First-principles data

Formula	Symmetry	Method	Result
tetragonal CuMg30NiO32	P4/mmm	r²SCAN+U	energy above hull 10 meV/atom; density 3.81 g/cm³
C12H8Cl5NO	P-1	r²SCAN+rVV10	energy above hull 266 meV/atom; cohesive energy 4.80 eV/atom; density 1.81 g/cm³